Simulation summary

formula	symmetry	method	remark	result
Zn2CdHgS3Se	Amm2	MACE-MPA-0 (machine-learned potential)	-	cell volume V 386.0 Å³; number of atoms in the cell 16; volume per atom 24.12 Å³
Hf2MgN	C2/m, no. 12	PBEsol	doubtful: it relaxed to a cell whose proportions differ from the given one's by over 8%	cell volume V (8 atoms) 134.6 Å³
Al8Nd3O48Sr13Ta8	I-4, no. 82	r2SCAN	-	cell volume V (160 atoms) 1886 Å³
Sc2Rh4Ag2B	I4/mmm	MACE-MPA-0 (machine-learned potential)	-	cell volume V (Z = 2) 274.9 Å³; volume per atom 15.27 Å³
O6ScTaZr	P42nm, no. 102	SevenNet-l3i5 (machine-learned potential)	-	cell volume V 225.7 Å³; number of atoms in the cell 18
Co4Sb4Ti3Zr	P-43m, no. 215	PET-OMat-S (machine-learned potential)	-	cell volume V 210.5 Å³; number of formula units Z 1; volume per atom 17.54 Å³
CrSi2 (chromium disilicide)	Fm-3m, no. 225	PBEsol	-	cell volume V 175.3 Å³; number of formula units Z 4; volume per atom 14.60 Å³
Zn3SeTe2	Cmc21	PBE	-	cell volume V (Z = 4) 654.7 Å³